Simulation summary

r2SCAN with spin–orbit coupling run on WCrRh6 in P4/mmm, No. 123 finished: m_orb(W) for M ∥ c = -0.011 Bohr magnetons, orbital magnetic moment of tungsten with spins along the a axis = -0.023 Bohr magnetons